orthorhombic SrCuO₂ / MACE-MPA-0 (machine-learned potential) / conventional cell volume 235.7 Å³ / number of atoms in the cell 16
Al7P2As3Sb2 (space group R3m) / PET-MAD-S 1.6+D3(BJ) (machine-learned potential) / conventional cell volume (hexagonal axes, 42 atoms) 992.0 Å³ / volume per atom 23.62 Å³
A15 Nb₃Sb / SevenNet-0 (machine-learned potential) / conventional cell volume (Z = 2) 149.9 Å³ / volume per atom 18.74 Å³
β-Si₃N₄ (space group P6₃/m, hexagonal) / PET-OMAD-S (machine-learned potential) / conventional cell volume (Z = 2) 146.8 Å³
MgZr₂ (space group R-3m, rhombohedral) / PET-MAD-S 1.6 (machine-learned potential) / conventional cell volume (hexagonal axes) 212.2 Å³ / number of atoms in the cell 9 / volume per atom 23.58 Å³
PtAg₅ (space group P4/mmm, tetragonal) / EAM (force field) / conventional cell volume 98.62 Å³ / number of atoms in the cell 6
CuFeBr₂I₂ (space group P1, triclinic) / DFT (PBEsol) / conventional cell volume (6 atoms) 187.8 Å³
SrCuN (space group P42/mmc) / DFT (PBEsol) / conventional cell volume 101.9 Å³ / number of formula units Z 2
MnPt3Se8 (space group C2/m) / rev-vdW-DF2 / conventional cell volume (Z = 2) 492.6 Å³
SrRh₆SiP₃ (space group P-6m2, hexagonal) / r2SCAN meta-GGA / conventional cell volume (11 atoms) 159.1 Å³
Sn₂GeSiO₈ (space group Pmmm, orthorhombic) / DFT (PBE) / conventional cell volume 130.0 Å³ / number of formula units Z 1
ZrTi2VN4 (space group R3m) / DFT (PBEsol) / conventional cell volume (hexagonal axes) 232.5 Å³ / number of formula units Z 3